Computed values

Cs3S2TaTe2 (#62)
functional: r²SCAN+rVV10
volume of the unit cell (32 atoms): 1338 Å³

ZrSn2Te6 (P-3m1)
functional: r²SCAN+D3(BJ)
cell volume V (Z = 1): 289.4 Å³

Ni3Te4 (#166)
functional: r²SCAN+rVV10
conventional cell volume (hexagonal axes): 440.2 Å³
number of formula units Z: 3

ordered Mo0.5W0.5Fe3Si2 (#139)
functional: DFT (PBEsol)
unit-cell volume: 263.8 Å³
number of atoms in the cell: 24
volume per atom: 10.99 Å³